Calculated properties

BaSrHfSnO6 (P4/nmm); GGA-PBE (remark: doubtful: it includes the strain energy of another functional's geometry); energy relative to the ordered F-43m structure: 15.59 meV/atom